DFT results

Within r²SCAN, monoclinic ZnCrO4 in No. 14 is found to have an electron effective mass of 3.50 m_e.

Within r²SCAN+rVV10, monoclinic Rb3SmP2S8 in No. 4 is found to have an elastic constant (C44) of 7.2 GPa, an elastic constant (C55) of 14.6 GPa, an elastic constant (C66) of 11.8 GPa, an elastic constant (C15) of 1.5 GPa, an elastic constant (C25) of 0.5 GPa and an elastic constant (C35) of 4.1 GPa.

Within r²SCAN+rVV10, C14H13BN6ORuS in P-1 is found to have a mean Bader basin volume (S) of 20.7 Å³.

tetragonal InGaP2(100) [zincblende (110)] with a tetragonal AlGaAs2(112) [zincblende (110)] overlayer, coincidence cell 4 was studied in r²SCAN+rVV10 with HSE06 band edges (remark: not checked against measurements), where its valence offset (film less substrate) equals 0.11 eV and its conduction offset (film less substrate) equals 0.08 eV.

Within r²SCAN, MnAl in Pm-3m (+0.8% biaxial strain in the (001) plane) (remark: doubtful) is found to have a volume of 13.9 Å³/atom.

Within r²SCAN+U, orthorhombic Sr2La2Cu3FeO10 in No. 55 is found to have a magnetic moment of 0.00 μB/atom.

Within r²SCAN+rVV10, rhombohedral RbCeTeSe in No. 160 is found to have a nearest neighbours (Ce–Se) of 3.02 Å, a nearest neighbours (Ce–Te) of 3.20 Å and a nearest neighbours (Rb–Se) of 3.50 Å.

CsBe4P3 in P4/mmm (-1% uniaxial strain along [100]) was studied in GGA-PBEsol, where its lowest optical phonon at the zone centre (negative if imaginary) equals 74.37 cm⁻¹.